DFT results

Crystal; Space group; Theory; Remark; Result
ZrTa6C7; C2/m; DFT (r2SCAN); -; "unit cell volume (Z = 2) 318.6 Å³; volume per atom 11.38 Å³"
CdCoV2O7; Ima2; PBE+U; -; "unit cell volume (Z = 4) 506.4 Å³; volume per atom 11.51 Å³"
monoclinic ordered BaMg2Se2.5S0.5; C2; PET-OMat-S (machine-learned potential); -; unit cell volume (24 atoms) 635.1 Å³
trigonal F6ScY; P-3m1; DFT-PBE; -; "unit cell volume 109.6 Å³; number of atoms in the cell 8"
cubic MgPdPtZr; F-43m; rMS-RPBEl; -; unit cell volume (Z = 4) 276.9 Å³
trigonal AlCuRu; P-3m1; DFT-PBEsol; -; unit cell volume (Z = 2) 76.40 Å³
monoclinic NiPd3Pt4Sn4; Cm; DFT-PBEsol; -; unit cell volume (Z = 2) 401.6 Å³
C12H10Cl2HgN4; P-1; r2SCAN+rVV10; -; "unit cell volume 658.3 Å³; number of formula units Z 2"
cubic ReSeTe; F-43m; DFT (r2SCAN); -; unit cell volume (48 atoms) 1089 Å³
rhombohedral CHfNTi; R3m; PET-OMat-S (machine-learned potential); -; unit cell volume (hexagonal axes, 12 atoms) 132.7 Å³
orthorhombic MoO4P; Cmcm; hybrid DFT (HSE06); -; "unit cell volume 280.8 Å³; number of formula units Z 4"
α-PbO2-type O2Ti; -; SevenNet-l3i5+D3(BJ) (machine-learned potential); -; unit cell volume (12 atoms) 123.9 Å³
CsCl-type InN; -; DFT (r2SCAN); -; "unit cell volume 25.24 Å³; number of formula units Z 1; volume per atom 12.62 Å³"
tetragonal CdCu4Ni; P4/mmm; DFT (LDA); -; "unit cell volume 71.93 Å³; number of formula units Z 1"
cubic Ir3Ni; Pm-3m; rSCAN; doubtful; unit cell volume (4 atoms) 54.09 Å³
Al2Si2O7; P21/c; r2SCAN+rVV10; -; "unit cell volume 226.8 Å³; number of atoms in the cell 22"
tetragonal Al2O6PbSn; P4/mmm; mBEEF; -; unit cell volume (10 atoms) 103.4 Å³
tetragonal Cs4CuKO2Te; P4/mmm; DFT-PBEsol; -; "unit cell volume 312.0 Å³; number of atoms in the cell 9"
rhombohedral La2O6PbSr; R-3; DFT (r2SCAN); -; unit cell volume (hexagonal axes, 30 atoms) 501.4 Å³
triclinic Al2H4O9Si2; P1; r2SCAN+rVV10; -; "unit cell volume (Z = 1) 162.0 Å³; volume per atom 9.530 Å³"
orthorhombic LaNi; Cmcm; HSE06+D3; -; "unit cell volume 168.8 Å³; number of atoms in the cell 8"
alpha-GaLiO2; -; MACE-MPA-0 (machine-learned potential); -; unit cell volume (hexagonal axes, Z = 3) 109.0 Å³
orthorhombic DyGaNi; Pnma; DFT-PBE; -; "unit cell volume 215.2 Å³; number of atoms in the cell 12"
rhombohedral B4CCl6O; R3m; r2SCAN+D3(BJ); -; "unit cell volume (hexagonal axes) 767.3 Å³; number of formula units Z 3"
orthorhombic CrMgO4Si; Imma; r2SCAN+rVV10; -; "unit cell volume 275.5 Å³; number of formula units Z 4"
cubic Ca2Pb; Fm-3m; DFT (r2SCAN); -; unit cell volume (12 atoms) 438.5 Å³
Sn3SeS2; C2/c; r2SCAN+rVV10; -; "unit cell volume 600.0 Å³; number of atoms in the cell 24"
rhombohedral Ca3O6Sc2; R-3c; hybrid DFT (HSE06); -; "unit cell volume (hexagonal axes) 844.1 Å³; number of atoms in the cell 66"
chalcopyrite CuInTe2; -; r2SCAN+rVV10; -; "unit cell volume 477.8 Å³; number of formula units Z 4; volume per atom 29.86 Å³"
orthorhombic Au3Pr2Sb; Pmm2; DFT (r2SCAN); -; "unit cell volume 149.8 Å³; number of formula units Z 1"
trigonal Fe2MnNi; P3m1; DFT (r2SCAN); -; unit cell volume (4 atoms) 49.39 Å³
LiGeNO; Pmmn; DFT (r2SCAN); -; "unit cell volume 69.26 Å³; number of atoms in the cell 8"